- Cd<sub>3</sub>SeTe<sub>2</sub> [C222, orthorhombic]: MACE-MPA-0 (machine-learned potential) unit cell volume 363.5 Å³, number of atoms in the cell 12, volume per atom 30.29 Å³
- ZnSn3 [I4/mmm]: HSE06 (remark: doubtful: it relaxed to a cell whose proportions differ from the given one's by over 8%) unit-cell volume 198.5 Å³, number of atoms in the cell 8
- Sn2SbBr [P-6m2]: PBEsol unit cell volume 123.2 Å³, number of atoms in the cell 4
- BaSrAlTaO<sub>6</sub> [F-43m, cubic]: PBEsol volume of the unit cell 486.1 Å³, number of atoms in the cell 40, volume per atom 12.15 Å³
- CaCuP [P6<sub>3</sub>/mmc, hexagonal]: PBE volume of the conventional unit cell 112.7 Å³, number of atoms in the cell 6
- Hf3NbCN3 [Pm-3m]: SevenNet-l3i5 (machine-learned potential) cell volume 93.46 Å³, number of atoms in the cell 8
- NbV<sub>2</sub>Si [Ama2, orthorhombic]: PBEsol volume of the conventional unit cell 221.4 Å³, number of formula units Z 4, volume per atom 13.84 Å³
- SnAs2S [R3m]: r²SCAN+rVV10 unit cell volume (hexagonal axes, Z = 3) 286.9 Å³
- NaCa<sub>4</sub>Be<sub>5</sub>Si<sub>5</sub> [P-6m2, hexagonal]: PBEsol conventional cell volume (15 atoms) 278.7 Å³
- Hf<sub>2</sub>GeAs<sub>3</sub> [P-4m2, tetragonal]: r²SCAN unit cell volume 111.5 Å³, number of formula units Z 1, volume per atom 18.59 Å³
- Cu<sub>2</sub>InAlO<sub>5</sub> [P6<sub>3</sub>/mmc, hexagonal]: r²SCAN unit cell volume 202.0 Å³, number of formula units Z 2
- V3Cr2C2H4 [I4/mmm]: PBE volume of the conventional unit cell 172.3 Å³, number of atoms in the cell 22
- InAl<sub>3</sub>As<sub>3</sub>Sb [R3m, rhombohedral]: PBEsol unit-cell volume (hexagonal axes) 618.4 Å³, number of formula units Z 3
- BaCaSn<sub>2</sub>O<sub>6</sub> [Fm-3m, cubic]: rigid-ion Morse (force field) cell volume 541.0 Å³, number of formula units Z 4
- Rb2IrCl6 [Fm-3m]: r²SCAN+rVV10 volume of the conventional unit cell 931.0 Å³, number of atoms in the cell 36
- ordered Hf<sub>0.5</sub>Ti<sub>1.5</sub>Al [P-3m1, trigonal]: r²SCAN unit cell volume 103.7 Å³, number of atoms in the cell 6
- Ti<sub>2</sub>ZnN [Cmcm, orthorhombic]: PBEsol unit cell volume (16 atoms) 197.2 Å³
- LiAgAuSn [F-43m, cubic]: r²SCAN cell volume V 287.9 Å³, number of atoms in the cell 16
- spinel Y<sub>2</sub>CdS<sub>4</sub> [Fd-3m, cubic]: LDA volume of the unit cell (Z = 8) 1346 Å³, volume per atom 24.04 Å³
- IrTiCu6 [P4/mmm]: r²SCAN+SOC volume of the conventional unit cell (Z = 1) 100.4 Å³, volume per atom 12.55 Å³
- BaAl<sub>2</sub>ZrO<sub>6</sub> [R32, rhombohedral]: PBEsol cell volume V (hexagonal axes, Z = 3) 322.4 Å³
- NbON [I41md]: r²SCAN unit cell volume (12 atoms) 157.9 Å³, volume per atom 13.16 Å³
- Ca<sub>3</sub>SiS [P3m1, trigonal]: r²SCAN unit-cell volume (Z = 1) 142.2 Å³
- Cs2BiOF5 [I4mm]: r²SCAN unit cell volume (18 atoms) 406.5 Å³, volume per atom 22.58 Å³